First-principles data

Crystal; Symmetry; Case; Functional; Remark; Result
SnHgCa; P63mc; hole transport; r²SCAN + SOC; The undoped crystal's own electrons and holes change the coefficient by 10 μV/K or more up to 10²⁰ per cm³ at 300 K, up to 10²⁰ at 600 K and up to 10²⁰ at 900 K, and the second set's often at heavier doping and lower temperature too. Those values, of which some even have their sign reversed, hang on the overlap, and on giving electrons and holes the same relaxation time. r2SCAN can close a real gap. HSE06 gives these bands no gap; "(S²σ/τ)_max at T = 300 K 1.6 ×10¹⁰ W/(m K² s); (S²σ/τ)_max at T = 600 K 5.7 ×10¹⁰ W/(m K² s); (S²σ/τ)_max at T = 900 K 11 ×10¹⁰ W/(m K² s)"
BiYCaSrO6; P-1; electron transport; HSE06 + SOC; -; "(S²σ/τ)_max at T = 300 K 9.1 ×10¹⁰ W/(m K² s); (S²σ/τ)_max at T = 600 K 28 ×10¹⁰ W/(m K² s); (S²σ/τ)_max at T = 900 K 46 ×10¹⁰ W/(m K² s)"
ScBa2O3F; I4mm; electron transport; r²SCAN + SOC; -; maximum PF/τ at 900 K with a Seebeck coefficient of at least 100 μV/K in magnitude 15 ×10¹⁰ W/(m K² s)
Ba2Mg2As3; C2/m; electrons; r²SCAN + SOC; The undoped crystal's own electrons and holes change the coefficient by 10 μV/K or more up to 10¹⁸ per cm³ at 600 K and up to 10¹⁹ at 900 K, and the second set's often at heavier doping and lower temperature too. Those values hang on the gap, and on giving electrons and holes the same relaxation time. r2SCAN usually makes a gap too narrow; "(S²σ/τ)_max at T = 300 K 8.6 ×10¹⁰ W/(m K² s); (S²σ/τ)_max at T = 600 K 13 ×10¹⁰ W/(m K² s)"
ZrSiSe; P4/nmm; electrons; r²SCAN + SOC; The undoped crystal's own electrons and holes change the coefficient by 10 μV/K or more up to 10²⁰ per cm³ at 300 K, up to 10²¹ at 600 K and up to 10²¹ at 900 K, and the second set's often at heavier doping and lower temperature too. Those values, of which some even have their sign reversed, hang on the overlap, and on giving electrons and holes the same relaxation time. r2SCAN can close a real gap. HSE06 gives these bands no gap; "(S²σ/τ)_max at T = 600 K 60 ×10¹⁰ W/(m K² s); (S²σ/τ)_max at T = 900 K 48 ×10¹⁰ W/(m K² s)"
MoWSe4; Cmm2; electron transport; HSE06 + SOC; -; "(S²σ/τ)_max at T = 300 K 19 ×10¹⁰ W/(m K² s); (S²σ/τ)_max at T = 600 K 56 ×10¹⁰ W/(m K² s); (S²σ/τ)_max at T = 900 K 89 ×10¹⁰ W/(m K² s)"
Bi2Ge2S5; P-3m1; holes; HSE06 + SOC; -; "(S²σ/τ)_max at T = 300 K 20 ×10¹⁰ W/(m K² s); (S²σ/τ)_max at T = 600 K 41 ×10¹⁰ W/(m K² s)"
Ba2SrF6; Immm; electrons; HSE06 + SOC; -; "(S²σ/τ)_max at T = 300 K 3.0 ×10¹⁰ W/(m K² s); (S²σ/τ)_max at T = 600 K 8.3 ×10¹⁰ W/(m K² s); (S²σ/τ)_max at T = 900 K 16 ×10¹⁰ W/(m K² s)"
HfScCuSe4; Imma; hole transport; r²SCAN + SOC; The undoped crystal's own electrons and holes change the coefficient by 10 μV/K or more up to 10¹⁹ per cm³ at 300 K, up to 10²⁰ at 600 K and up to 10²⁰ at 900 K, and the second set's often at heavier doping and lower temperature too. Those values, of which some even have their sign reversed, hang on the gap, and on giving electrons and holes the same relaxation time. r2SCAN usually makes a gap too narrow. HSE06 gives these bands a gap of 0.47 eV; "(S²σ/τ)_max at T = 300 K 5.8 ×10¹⁰ W/(m K² s); (S²σ/τ)_max at T = 600 K 20 ×10¹⁰ W/(m K² s); (S²σ/τ)_max at T = 900 K 36 ×10¹⁰ W/(m K² s)"
GaInZnTe2Se2; C2; hole transport; HSE06 + SOC; -; "(S²σ/τ)_max at T = 300 K 8.5 ×10¹⁰ W/(m K² s); (S²σ/τ)_max at T = 600 K 26 ×10¹⁰ W/(m K² s); (S²σ/τ)_max at T = 900 K 41 ×10¹⁰ W/(m K² s)"
CsLiSO3·2H2O; Cm; electron transport; r²SCAN + SOC; -; "(S²σ/τ)_max at T = 300 K 11 ×10¹⁰ W/(m K² s); (S²σ/τ)_max at T = 600 K 27 ×10¹⁰ W/(m K² s); (S²σ/τ)_max at T = 900 K 37 ×10¹⁰ W/(m K² s)"
Mg2TeSe; Cm; electron transport; HSE06 + SOC; -; "maximum PF/τ at 300 K with a Seebeck coefficient of at least 100 μV/K in magnitude 1.8 ×10¹⁰ W/(m K² s); maximum PF/τ at 600 K with a Seebeck coefficient of at least 100 μV/K in magnitude 5.1 ×10¹⁰ W/(m K² s); maximum PF/τ at 900 K with a Seebeck coefficient of at least 100 μV/K in magnitude 21 ×10¹⁰ W/(m K² s)"